NiFe2(PO4)3 (R-3c, No. 167) | r2SCAN+U | O 2p orbital occupancy per atom: 5.1 | O 2p-band center vs. EF (occupied states): -2.97 eV
intermetallic Ba8Sn2Bi (C2/m, No. 12) | DFT (r2SCAN) | Bi 6s orbital occupancy per atom: 1.9 | Bi 6s-band center vs. EF (occupied states): -10.42 eV | Bi 6p orbital occupancy per atom: 4.9 | Bi 6p-band center vs. EF (occupied states): -1.99 eV
intermetallic Fe2RhPd2Pt (Pmc21, No. 26) | DFT (r2SCAN) | Pt 5d orbital occupancy per atom: 9.0 | Pt 5d-band center vs. EF (occupied states): -3.61 eV
intermetallic CaIrZn (C2/m, No. 12) | DFT (r2SCAN) | Ir 5d orbital occupancy per atom: 8.6 | Ir 5d-band center vs. EF (occupied states): -2.39 eV | Zn 3d orbital occupancy per atom: 10 | Zn 3d-band center vs. EF (occupied states): -7.09 eV